| crystal | symmetry | case | functional | result |
|---|---|---|---|---|
| Ca2La2In2N | I41/amd | (101) surface | DFT (r2SCAN) | γ_surf 0.75 J/m2 |
| CsV(SO4)2 | P-3 | at 300 K | r²SCAN+U | median speed of heat-carrying phonons 2.3 km s⁻¹ |